compound & space group & case & functional & result \\
\hline
yttrium tantalum oxide YTa₃O₉ & P1 & - & r²SCAN shifted to the HSE06 gap & direct-transition absorption onset at α = 1 × 10⁴ cm⁻¹ 4.77 eV; theoretical excess of the optical onset over the energy gap 0.24 eV; direct-transition absorption onset at α = 10 × 10⁴ cm⁻¹ 5.09 eV; direct-transition absorption coefficient α(589 nm) 0.00 per μm; ideal solar cell efficiency for a 0.5 μm thick absorber with direct absorption only 0.0 % \\
barium platinum oxide Ba₂Pt₃O₈ & C2/m & holes & HSE06 + spin-orbit coupling & maximum S²σ/τ at 300 K 6.8 ×10¹⁰ W/(m K² s); maximum S²σ/τ at 600 K 15 ×10¹⁰ W/(m K² s); maximum S²σ/τ at 900 K 18 ×10¹⁰ W/(m K² s) \\